Q: What does r2SCAN+rVV10 give for Ge5Te4Se in I4/mmm?
A: The total spin moment is 0.00 μB/formula unit.

Task: estimate the r²SCAN result for tetragonal Cu2 P2 Si1 in No. 122.
Answer: net moment 0.00 μB/formula unit

Task: estimate the r2SCAN+rVV10 result for Au2Tl2Br in I4/mmm.
Answer: net magnetic moment 0.00 μB/formula unit

Task: estimate the HSE result for orthorhombic Al5 Co2 Ni1 Rh1 Ru1 in No. 38 (remark: another spin order may be lower).
Answer: magnetic moment 1.24 μB/formula unit

Task: estimate the r2SCAN+rVV10 result for tetragonal Fe3 Ni3 Sb4 in No. 115 (remark: the magnetic order is undecided).
Answer: magnetic moment per formula unit 8.30 μB

Task: estimate the r²SCAN result for monoclinic Ag1 I4 Ni1 in No. 5.
Answer: magnetic moment per formula unit 0.00 μB

Task: estimate the r2SCAN+rVV10 result for rhombohedral Cd1 Ge6 Te7 in No. 160.
Answer: net magnetic moment per formula unit 0.00 μB

Task: estimate the r²SCAN result for V3Fe5 in Im-3m.
Answer: magnetic moment 6.59 μB/formula unit

Q: What does r2SCAN+rVV10 give for triclinic Bi1 F1 Mg2 Se3 in No. 2?
A: The total magnetic moment is 0.00 μB per formula unit.

Q: What does r²SCAN give for Sm3NiAl3Ge2 in P-62m (remark: 4f moments left out)?
A: The magnetic moment is 0.00 μB/formula unit.

Task: estimate the r²SCAN result for Ba3W2O9 in R-3c.
Answer: magnetic moment 0.00 μB/formula unit

Q: What does r2SCAN+U+rVV10 give for MnSnVO6 in Pca21 (remark: the magnetic order is undecided)?
A: The total magnetic moment is 4.00 μB per formula unit.